monoclinic GaTe (C2/m) / PBE+D3 (remark: the highest of several in any direction) / LO phonon at Γ 269 cm⁻¹
Ca(OH)2 (P-3m1) / r2SCAN0 (remark: the highest of several in any direction) / LO phonon at Γ 3937 cm⁻¹